Computed values

Calculations on B substituting for Ge or Si at the NiSi₀.₅Ge₀.₅(101̄)/Si₀.₅Ge₀.₅(111) interface (1.88×10¹⁴ per cm²) with HSE06 (remark: an idealized interface; the same calculation in r2SCAN failed its lab check) yield an E_rel (Si site, Si₀.₅Ge₀.₅ interior, main interface site = 0) of 0.77 eV, a relative energy ΔE at the substitutional Si site in the third atomic layer of Si₀.₅Ge₀.₅ (main interface site taken as zero) of 0.42 eV, a site energy w.r.t. the main interface site (substituting for Ge, 1st Si₀.₅Ge₀.₅ atomic layer) of 0.00 eV and an E_rel (Ge site, NiSi₀.₅Ge₀.₅ interior, main interface site = 0) of 1.15 eV.
Calculations on Zr-for-Ni substitution at the NiSi₂/Si interface, NiSi₂(110) ∥ Si(110) (1.59×10¹⁴ per cm²) with r2SCAN (remark: another sort of site lies lower; an idealized interface; this method failed its lab check) yield an E(interstitial in Si interior) − E(main interface site) of 1.48 eV, a site energy w.r.t. the main interface site (substituting for Ni, 1st NiSi₂ atomic layer) of 0.00 eV, a site energy w.r.t. the main interface site (substituting for Si, 1st NiSi₂ atomic layer) of -1.32 eV, a relative energy (Ni site in the 2nd atomic layer of NiSi₂ vs. main interface site) of 0.75 eV, an E_rel (Si site, NiSi₂ interior, main interface site = 0) of -0.57 eV and an E_rel (Ni site, NiSi₂ interior, main interface site = 0) of 1.45 eV.
With HSE06, we obtain for Co in place of Ti at the interface of C54-TiSi2(111) on Si(001) (1.12×10¹⁴ per cm²) (remark: an idealized interface; the same calculation in r2SCAN failed its lab check) an E(X_Ti, second atomic layer, C54-TiSi₂) − E(main interface site) of 0.00 eV and a relative energy of a dopant substituting for Ti in bulk C54 TiSi₂ (main interface site = 0) of 1.60 eV.
Calculations on B_Si substitutional impurity at the Er₃Si₅(112̄1)∥Si(001) interface (1.69×10¹⁴ per cm²) with HSE06 (remark: another sort of site lies lower; a lone dopant may differ; an idealized interface; the same calculation in r2SCAN failed its lab check) yield a total energy with the impurity replacing Si in the interior of Si minus that with it at the main interface site of 0.87 eV, an energy change on moving the impurity from the main interface site to a substitutional site in the third atomic layer of Si of 0.42 eV, a relative energy (Si site in the 2nd atomic layer of Er₃Si₅ vs. main interface site) of 0.14 eV, a relative energy ΔE at the substitutional Si site in the third atomic layer of Er₃Si₅ (main interface site taken as zero) of 0.00 eV and an E_rel (Si site, Er₃Si₅ interior, main interface site = 0) of 0.03 eV.
With r2SCAN, we obtain for sulfur impurity replacing silicon at the interface between β-phase Si₃N₄ and Si(111) (1.95×10¹⁴ per cm²) (remark: another sort of site lies lower; a lone dopant may differ; an idealized interface; this method failed its lab check) a total energy with the impurity replacing Si in the interior of Si minus that with it at the main interface site of 0.92 eV, an energy for Si-site substitution in the sixth atomic plane of Si with respect to the main interfacial site of 0.88 eV, an energy change on moving the impurity from the main interface site to a substitutional site in the third atomic layer of Si of 0.04 eV, a total energy with the impurity replacing Si in the first atomic layer of Si minus that with it at the main interface site of 0.16 eV, a substitutional impurity energy in the second atomic plane of silicon, referenced to the principal interface site of 0.00 eV and a site preference energy for N substitution in the interface, measured from the main interface site of -0.71 eV.
With r2SCAN, we obtain for the hydrogen interstitial at the interface between AlN and the GaN(0001) substrate (2.85×10¹⁴ per cm²) an energy of an interstitial in bulk GaN relative to the main interface site of 0.01 eV, an energy at an interstitial site in the interface with respect to the main interfacial site of 0.00 eV and an energy of an interstitial in bulk AlN relative to the main interface site of 0.00 eV.
Calculations on Sb_Si substitutional impurity at the Ti₅Si₃(101̄1)∥Si(001) interface (1.69×10¹⁴ per cm²) with HSE06 (remark: the contact is strongly strained; an idealized interface; the same calculation in r2SCAN failed its lab check) yield a total energy with the impurity replacing Si in the interior of Si minus that with it at the main interface site of 0.71 eV, an energy change on moving the impurity from the main interface site to a substitutional site in the third atomic layer of Si of 0.02 eV, a total energy with the impurity replacing Si in the first atomic layer of Si minus that with it at the main interface site of 0.00 eV and an E_rel (Si site, Ti₅Si₃ interior, main interface site = 0) of 0.48 eV.
Calculations on Cl as an interstitial at the interface of SiO2 on Si0.75Ge0.25(001) (1.66×10¹⁴ per cm²) with HSE06 (remark: another sort of site lies lower; a nearly equal site gives another shift; this method puts another site lower; energies inside the insulator are largely the cost of charging the slab; a lone dopant may differ; an idealized interface; this method failed its lab check) yield an energy of an interstitial in bulk Si₀.₇₅Ge₀.₂₅ relative to the main interface site of 1.92 eV, an energy at an interstitial site in the interface with respect to the main interfacial site of -0.11 eV and a site preference energy for O substitution in the interface, measured from the main interface site of -0.40 eV.